Computed values

We ran r²SCAN on enargite-type copper selenophosphate and found that its highest phonon frequency ω_max is 380 cm-1, its frequency of the uppermost LO branch as q → 0 is 379 cm-1, its mean phonon frequency is 164 cm-1, its first-moment Debye temperature is 314 K, its largest phonon DOS gap is 119 cm-1 and its vibrational zero-point energy is 30.5 meV/atom.
When Ag2CrF5 in Immm, No. 71 is calculated with r2SCAN+U (remark: may be too low, without LO-TO splitting), the highest phonon frequency ω_max is 617 cm-1.
When alpha-Bi2O3 in P21/c is calculated with r²SCAN, the highest phonon frequency ω_max is 568 cm-1, the frequency of the uppermost LO branch as q → 0 is 568 cm-1, the mean phonon frequency is 249 cm-1, the first-moment Debye temperature is 478 K, the largest phonon DOS gap is 0 cm-1 and the vibrational zero-point energy is 46.3 meV/atom. Experiment gives it a Debye temperature of 316 K (α).
We ran r²SCAN on BaGeTeO6 in P-6c2, No. 188 and found that its highest phonon frequency ω_max is 734 cm-1, its mean phonon frequency is 386 cm-1, its first-moment Debye temperature is 741 K, its largest phonon DOS gap is 51 cm-1, its vibrational zero-point energy is 71.9 meV/atom and its mass-specific isochoric heat capacity at 298 K is 0.379 J g⁻¹ K⁻¹.
We ran r2SCAN+U+rVV10 on FeSn2(BO3)2 in C2/m and found that its highest phonon frequency ω_max is 1387 cm-1, its frequency of the uppermost LO branch as q → 0 is 1386 cm-1, its mean phonon frequency is 458 cm-1, its first-moment Debye temperature is 879 K, its largest phonon DOS gap is 226 cm-1 and its vibrational zero-point energy is 85.3 meV/atom.
When C3H10Mn2N2Se2 in Cmc2_1, No. 36 is calculated with r2SCAN+rVV10, the highest phonon frequency ω_max is 3380 cm-1, the frequency of the uppermost LO branch as q → 0 is 3380 cm-1, the mean phonon frequency is 1125 cm-1, the first-moment Debye temperature is 2159 K, the largest phonon DOS gap is 1333 cm-1 and the vibrational zero-point energy is 209.3 meV/atom.
We ran r²SCAN on CaIr2Ge2 in I4/mmm and found that its highest phonon frequency ω_max is 279 cm-1, its mean phonon frequency is 169 cm-1, its first-moment Debye temperature is 324 K, its largest phonon DOS gap is 45 cm-1, its vibrational zero-point energy is 31.4 meV/atom and its mass-specific isochoric heat capacity at 298 K is 0.206 J g⁻¹ K⁻¹.
When KNaLaNbO5 in P4/nmm, No. 129 is calculated with r²SCAN, the highest phonon frequency ω_max is 856 cm-1, the frequency of the uppermost LO branch as q → 0 is 856 cm-1, the mean phonon frequency is 302 cm-1, the first-moment Debye temperature is 579 K, the largest phonon DOS gap is 68 cm-1 and the vibrational zero-point energy is 56.2 meV/atom.
We ran r²SCAN on LiLuW2O8 in P2/c, No. 13 and found that its highest phonon frequency ω_max is 935 cm-1, its frequency of the uppermost LO branch as q → 0 is 935 cm-1, its mean phonon frequency is 384 cm-1, its first-moment Debye temperature is 736 K, its largest phonon DOS gap is 23 cm-1 and its vibrational zero-point energy is 71.4 meV/atom.
We ran r2SCAN+rVV10 on Tb7MnI12 in R-3, No. 148 (remark: may be too low, without LO-TO splitting) and found that its highest phonon frequency ω_max is 224 cm-1.
When MgSnBi2 in I-42d, No. 122 is calculated with r2SCAN+rVV10 (remark: may be too low, without LO-TO splitting), the highest phonon frequency ω_max is 241 cm-1.
When orthorhombic perovskite potassium calcium trifluoride is calculated with r²SCAN, the highest phonon frequency ω_max is 487 cm-1, the frequency of the uppermost LO branch as q → 0 is 487 cm-1, the mean phonon frequency is 209 cm-1, the first-moment Debye temperature is 401 K, the largest phonon DOS gap is 24 cm-1 and the vibrational zero-point energy is 38.8 meV/atom.